Calculations on a two-dimensional crystal of OsOF3 (space group Cmcm) (2 layers thick) with rev-vdW-DF2 yield a cleaving energy of 0.44 J/m^2.
Calculations on a sheet of Li2PtBr6 (space group P-31m) (1 layer) with HSE06+D3 yield a cleaving energy of 0.14 J/m^2.
Calculations on a two-dimensional crystal of ScSCl (space group Pmmn) (3 layers thick) with r2SCAN+D3(BJ) yield a cleaving energy of 0.26 J/m^2.
With PET-MAD-S 1.6+D3(BJ) (machine-learned potential), we obtain for a two-dimensional crystal of NbS2F2 (space group P-1) (1L) a cleaving energy of 0.32 J/m^2.
With r2SCAN+rVV10, we obtain for a two-dimensional crystal of IrNi3Se8 (space group P-3m1) (2 layers thick) a cleaving energy of 0.60 J/m^2.
With rVV10, we obtain for a two-dimensional crystal of BiGaSnTe (space group R3m) (1L) a cleaving energy of 0.39 J/m^2.
Calculations on a two-dimensional crystal of InGeTe (space group R-3m) (2 layers thick) with r2SCAN+D3(BJ) yield a cleaving energy of 0.27 J/m^2.
Calculations on a two-dimensional crystal of Sb2SSe2 (space group R3m) (1L) with HSE06+D3 yield a cleaving energy of 0.23 J/m^2.